r2SCAN+rVV10 run on C14H9Cu2N5S2 [P-1] finished: d_NN(N–H) = 1.02 angstrom, d_NN(C–H) = 1.08 angstrom, d_NN(C–N) = 1.17 angstrom, d_NN(C–C) = 1.38 angstrom, d_NN(C–S) = 1.64 angstrom, d_NN(Cu–N) = 1.91 angstrom
r2SCAN+U run on CaCr2HK3O8 [C2/m, No. 12] finished: d_NN(O–H) = 1.21 angstrom, d_NN(Cr–O) = 1.69 angstrom, d_NN(Ca–O) = 2.32 angstrom, d_NN(K–O) = 2.65 angstrom
r²SCAN run on Mg3Si2 [C2/c, No. 15] finished: d_NN(Si–Si) = 2.46 angstrom, d_NN(Mg–Si) = 2.66 angstrom
r²SCAN run on Pd3Al7 [Im-3m] finished: d_NN(Pd–Al) = 2.55 angstrom
r²SCAN run on Al5Pd4Ru [P4/mmm, No. 123] finished: d_NN(Ru–Al) = 2.56 angstrom, d_NN(Pd–Al) = 2.62 angstrom
r²SCAN run on Ag2STe [C2, No. 5] finished: d_NN(Ag–S) = 2.46 angstrom, d_NN(Ag–Te) = 2.72 angstrom
r²SCAN run on LiPu4O12 [C2/m] finished: d_NN(Pu–O) = 1.83 angstrom, d_NN(Li–O) = 2.03 angstrom
r2SCAN+rVV10 run on Bi3S6Sb [P2_1/m, No. 11] finished: d_NN(Sb–S) = 2.51 angstrom, d_NN(Bi–S) = 2.62 angstrom
r²SCAN run on Zr4CuAl [P4/mcc] finished: d_NN(Al–Al) = 2.59 angstrom, d_NN(Cu–Cu) = 2.59 angstrom, d_NN(Zr–Cu) = 2.85 angstrom
r²SCAN run on AgO5Se2 [Pbcn, No. 60] finished: d_NN(Se–O) = 1.66 angstrom, d_NN(Ag–O) = 2.12 angstrom
r²SCAN run on AgHf2Sc [Pmma, No. 51] finished: d_NN(Sc–Ag) = 2.97 angstrom, d_NN(Hf–Ag) = 2.98 angstrom, d_NN(Hf–Hf) = 3.09 angstrom
r²SCAN run on CoH5K2 [P4/mmm, No. 123] finished: d_NN(Co–H) = 1.55 angstrom, d_NN(K–H) = 2.69 angstrom
r²SCAN run on Na2PaScSe4 [P2/m, No. 10] finished: d_NN(Sc–Se) = 2.77 angstrom, d_NN(Pa–Se) = 2.87 angstrom, d_NN(Na–Se) = 2.93 angstrom
r²SCAN run on FeRu2Ta [Fm-3m, No. 225] finished: d_NN(Fe–Ru) = 2.66 angstrom, d_NN(Ta–Ru) = 2.66 angstrom
r2SCAN+U+rVV10 run on Co3CrO8 [C2/m, No. 12] finished: d_NN(Co–O) = 1.86 angstrom, d_NN(Cr–O) = 1.89 angstrom
r²SCAN run on H12K2Pd3Pu [R-3m, No. 166] finished: d_NN(Pd–H) = 1.66 angstrom, d_NN(Pu–H) = 2.30 angstrom, d_NN(K–H) = 2.49 angstrom
r2SCAN+rVV10 run on BiIn4 [C2/m, No. 12] finished: d_NN(In–In) = 3.09 angstrom, d_NN(In–Bi) = 3.21 angstrom
r²SCAN run on Ba2IrO4 [P4/mmm, No. 123] finished: d_NN(Ir–O) = 1.91 angstrom, d_NN(Ba–O) = 2.82 angstrom
r²SCAN run on MnNi4Pt [F-43m, No. 216] finished: d_NN(Ni–Ni) = 2.32 angstrom, d_NN(Ni–Pt) = 2.73 angstrom, d_NN(Mn–Ni) = 2.74 angstrom
r2SCAN+U run on MnMoO6Ti [P4_2nm, No. 102] finished: d_NN(Mo–O) = 1.90 angstrom, d_NN(Ti–O) = 1.92 angstrom, d_NN(Mn–O) = 1.93 angstrom
r²SCAN run on Cs2BaNp2O7 [I4/mmm] finished: d_NN(Np–O) = 1.95 angstrom, d_NN(Ba–O) = 2.95 angstrom, d_NN(Cs–O) = 3.13 angstrom
r²SCAN run on HgPd5Se [P4/mmm, No. 123] finished: d_NN(Pd–Se) = 2.53 angstrom, d_NN(Pd–Hg) = 2.86 angstrom
r²SCAN run on TaFe2Pd [P4/mmm] finished: d_NN(Fe–Pd) = 2.67 angstrom, d_NN(Ta–Fe) = 2.67 angstrom
r²SCAN run on Al2Mg5Sn [I4/mcm, No. 140] finished: d_NN(Al–Al) = 2.62 angstrom, d_NN(Mg–Al) = 2.78 angstrom, d_NN(Mg–Sn) = 3.02 angstrom